Calculations on alpha-BaV2P4O14 with r2SCAN+U yield a calculated direct band gap deformation potential ∂E_g,dir/∂ln V of -2.97 eV, a d(log moment)/d(log volume) of -0.06 and a bulk modulus under hydrostatic loading of 58.3 GPa. With r2SCAN+rVV10, we obtain for hexagonal In2ZnS4 [P-3m1] a calculated direct band gap deformation potential ∂E_g,dir/∂ln V of -0.49 eV and a bulk modulus under hydrostatic loading of 33.7 GPa.